Simulation summary

We ran PBEsol+DMFT on MgLa3Ru (space group Pm-3m) and found that its electronic heat capacity coefficient γ is 9.600 mJ/(mol K²).